* Ca5LaGa6 (Cmmm): DFT-r2SCAN modulus of elasticity in shear 28.9 GPa, modulus of elasticity 71.2 GPa, Poisson's ratio 0.23, crystal density 4.23 g/cc, K 44.3 GPa, A^U 1.4
* Cd7ZnSe5Te3 (Pm), As(Se) (site 2 of 5), 1 in 10: DFT-r2SCAN substitution energy E_sub 2.0 eV
* fluorite-type PtAl2 (Fm-3m): rVV10+SOC frequency of the lowest Γ-point optical mode (negative values denote imaginary frequencies) 225.8 cm^-1
* Zr10CrSb4As (C2), As(Sb)⁰, 32-atom cell, from the pure elements: MACE-MPA-0 (machine-learned potential) ΔE_f -0.4 eV